NaLi₂AlF₆ in R3 was studied in r²SCAN shifted to the HSE06 gap, where its direct absorption edge (α = 1 μm⁻¹) equals 10.34 eV, its computed energy difference ΔE (absorption onset minus band gap) equals 0.12 eV, its direct absorption edge (α = 10 μm⁻¹) equals 10.74 eV, its α at 589 nm (direct transitions only) equals 0.00 per μm and its ideal solar conversion efficiency of a 0.5 micron thick PV cell without phonon-assisted absorption equals 0.0 %.
Tl₄SrU₃O₁₂ in Im-3m was studied in DFT-r2SCAN, where its electron effective mass m* equals 7.30 m_e.
BiHfSbO6 in P-31c was studied in DFT-r2SCAN, where its frequency of the strongest IR mode equals 384 cm^-1, its intensity of the strongest IR band equals 2737 km/mol, its combined IR intensity of all vibrational modes equals 9879 km/mol and its maximum polar-mode LO frequency ωLO equals 674 cm^-1.
Within DFT-r2SCAN, CaYZn₂Al₂ in P-3m1 is found to have an imaginary part of the interband dielectric function at 0.5 eV of 27, an imaginary part of the interband dielectric function at 0.75 eV of 31, an imaginary part of the interband dielectric function at 1 eV of 36, an imaginary part of the interband dielectric function at 1.25 eV of 24, an imaginary part of the interband dielectric function at 1.5 eV of 23 and an imaginary part of the interband dielectric function at 2 eV of 14.